According to r2SCAN, ZnHgSr (P63/mmc) has a net moment per formula unit of 0.00 μB. At the r2SCAN level, Au3Pt6Ni4V (P4/mmm) (remark: the magnetic order is undecided) shows a net moment per formula unit of 4.79 μB. According to PW91, O3-sodium titanium disulfide (remark: other calculations of this phase find no net moment) has a net moment per formula unit of 0.63 μB. According to r2SCAN, AgPd2LuSr (Pmmn) has a net moment per formula unit of 0.00 μB. According to r2SCAN, KI5O12 (C2) has a net moment per formula unit of 0.00 μB. At the r2SCAN level, MnMgCs2F6 (P4/mmm) (remark: other calculations of this phase find no net moment) shows a net moment per formula unit of 5.0 μB. At the r2SCAN level, Cu2FeGeS4 (Pmn21) shows a net moment per formula unit of 0.00 μB. At the r2SCAN+rVV10 level, Sc3Ge (P42/n) (remark: the magnetic order is undecided) shows a net moment per formula unit of 1.43 μB.